Task: estimate the r2SCAN+rVV10 result for Nb4SiTe2S2 in No. 139.
Answer: mass density 6.54 g/cm^3, decomposition energy (negative if stable) 30 meV atom⁻¹, cohesive energy Ec 5.71 eV per atom and electronic DOS g(EF) 0.45 per eV per atom

Task: estimate the r2SCAN+rVV10 result for Co2TaWTe2 in No. 160.
Answer: mass density 9.77 g/cm^3, decomposition energy (negative if stable) 196 meV atom⁻¹, cohesive energy Ec 5.35 eV per atom and electronic DOS g(EF) 0.42 per eV per atom

Task: estimate the r2SCAN meta-GGA result for LuSnTaO6 in No. 14.
Answer: mass density 8.62 g/cm^3, decomposition energy (negative if stable) 41 meV atom⁻¹ and cohesive energy Ec 6.55 eV per atom

Q: What does r2SCAN+rVV10 give for SrCrSi2O6 in No. 2?
A: The mass density is 3.64 g/cm^3, the decomposition energy (negative if stable) is 31 meV atom⁻¹ and the cohesive energy Ec is 6.20 eV per atom.

Q: What does rev-vdW-DF2 give for Zr2NBr2 in No. 164?
A: The mass density is 6.05 g/cm^3, the decomposition energy (negative if stable) is 4 meV atom⁻¹ and the electronic DOS g(EF) is 0.28 per eV per atom.

Task: estimate the r2SCAN meta-GGA result for LiIn2 in P-3m1.
Answer: mass density 5.75 g/cm^3, decomposition energy (negative if stable) 85 meV atom⁻¹, cohesive energy Ec 2.31 eV per atom and electronic DOS g(EF) 0.31 per eV per atom

Task: estimate the DFT (PBEsol) result for SrHgSbH in No. 164.
Answer: mass density 7.40 g/cm^3 and electronic DOS g(EF) 0.00 per eV per atom

Task: estimate the r2SCAN meta-GGA result for SrRhGe in No. 62.
Answer: mass density 7.02 g/cm^3, cohesive energy Ec 4.35 eV per atom and electronic DOS g(EF) 0.54 per eV per atom

Q: What does r2SCAN meta-GGA give for WRe2B in No. 63?
A: The mass density is 18.71 g/cm^3, the decomposition energy (negative if stable) is -34 meV atom⁻¹, the cohesive energy Ec is 7.56 eV per atom and the electronic DOS g(EF) is 0.43 per eV per atom.

Q: What does r2SCAN meta-GGA give for NaPd2H2 in No. 166?
A: The mass density is 6.73 g/cm^3, the decomposition energy (negative if stable) is 85 meV atom⁻¹, the cohesive energy Ec is 2.94 eV per atom and the electronic DOS g(EF) is 0.22 per eV per atom.

Q: What does r2SCAN+rVV10 give for NaMg4Sb3 in R-3m (no spin)?
A: The mass density is 3.61 g/cm^3 and the cohesive energy Ec is 2.64 eV per atom.

Task: estimate the r2SCAN meta-GGA result for Co4H in No. 164.
Answer: mass density 8.84 g/cm^3, cohesive energy Ec 4.20 eV per atom and electronic DOS g(EF) 0.66 per eV per atom

Q: What does r2SCAN meta-GGA give for ordered CsIn0.5Ga0.5H2 in No. 51?
A: The mass density is 3.84 g/cm^3, the decomposition energy (negative if stable) is 19 meV atom⁻¹ and the cohesive energy Ec is 2.27 eV per atom.

Q: What does r2SCAN+D4 give for LaWN3 in No. 161?
A: The mass density is 9.42 g/cm^3 and the decomposition energy (negative if stable) is -128 meV atom⁻¹.

Task: estimate the r2SCAN meta-GGA result for Fe2RhGe in F-43m.
Answer: mass density 9.39 g/cm^3, decomposition energy (negative if stable) 63 meV atom⁻¹, cohesive energy Ec 4.88 eV per atom and electronic DOS g(EF) 0.56 per eV per atom

Q: What does rev-vdW-DF2 give for ordered Hf0.5Zr0.5F4 in No. 5?
A: The mass density is 6.09 g/cm^3 and the decomposition energy (negative if stable) is 38 meV atom⁻¹.